Simulation summary

Cu4AlGaS6 (Cm), +1.2% (001) biaxial strain / MS-B86bl / electronic DOS in a window of about ±0.4 eV centered on the Fermi energy: 0.529 states/eV per atom
ZrTiFe2Ir2Ga2 (P-4m2) / DFT (PBEsol) / electronic DOS in a window of about ±0.4 eV centered on the Fermi energy: 0.355 states/eV per atom
Y5N (R-3m), C substituting for N, 1 in 4 / r2SCAN meta-GGA / electronic DOS in a window of about ±0.4 eV centered on the Fermi energy: 1.095 states/eV per atom
Sc4SSe5 (C2/m) / HSEsol / electronic DOS in a window of about ±0.4 eV centered on the Fermi energy: 0.032 states/eV per atom